Computed values

Compound, Space group, Functional, Result
RhF4, P2_1/c, r2SCAN+rVV10, shear elastic modulus 21.8 GPa; Young's modulus E 55.1 GPa; Poisson ratio 0.26; crystallographic density D_x 4.95 g/cm3; bulk modulus of elasticity 31.6 GPa; universal elastic anisotropy (A_U) 5.2
Pt3Au2, R-3m, DFT (r2SCAN), shear elastic modulus 43.0 GPa; Young's modulus E 121 GPa; Poisson ratio 0.41; crystallographic density D_x 20.2 g/cm3; bulk modulus of elasticity 220 GPa; universal elastic anisotropy (A_U) 1.6
Sc2Ga, P63/mmc, DFT (r2SCAN), shear elastic modulus 46.0 GPa; Young's modulus E 115 GPa; Poisson ratio 0.25; crystallographic density D_x 4.34 g/cm3; bulk modulus of elasticity 77.0 GPa; universal elastic anisotropy (A_U) 0.51
Sc2Rh5GaB2, P4/mbm, DFT (r2SCAN), shear elastic modulus 102 GPa; Young's modulus E 264 GPa; Poisson ratio 0.29; crystallographic density D_x 8.81 g/cm3; bulk modulus of elasticity 212 GPa; universal elastic anisotropy (A_U) 0.06
Ca5Au2N4, P4/ncc, DFT (r2SCAN), shear elastic modulus 35 GPa; Young's modulus E 90 GPa
SrZrV2O8, P-3m1, DFT (r2SCAN), shear elastic modulus 28.1 GPa; Young's modulus E 75.0 GPa; Poisson ratio 0.34; crystallographic density D_x 3.61 g/cm3; bulk modulus of elasticity 74.8 GPa; universal elastic anisotropy (A_U) 1.5
Tl3SiTe3, P-1, DFT (r2SCAN), shear elastic modulus 6 GPa; Young's modulus E 17 GPa
IrPt3Ge4, Pm, DFT (r2SCAN), shear elastic modulus 70.3 GPa; Young's modulus E 186 GPa; Poisson ratio 0.32; crystallographic density D_x 13.8 g/cm3; bulk modulus of elasticity 172 GPa; universal elastic anisotropy (A_U) 0.25
HgTeI, C2/m, r2SCAN+rVV10, shear elastic modulus 8 GPa; Young's modulus E 20 GPa
Ti4AlN2, Cmcm, DFT (r2SCAN), shear elastic modulus 120 GPa; Young's modulus E 295 GPa
Ba2ZnSb2, Ibam, r2SCAN+rVV10, shear elastic modulus 19.8 GPa; Young's modulus E 50.2 GPa; Poisson ratio 0.27; crystallographic density D_x 5.46 g/cm3; bulk modulus of elasticity 36.5 GPa; universal elastic anisotropy (A_U) 0.64
La3Sc2Se7, C2/m, r2SCAN+rVV10, shear elastic modulus 30.6 GPa; Young's modulus E 79.6 GPa; Poisson ratio 0.30; crystallographic density D_x 5.59 g/cm3; bulk modulus of elasticity 66.9 GPa; universal elastic anisotropy (A_U) 0.64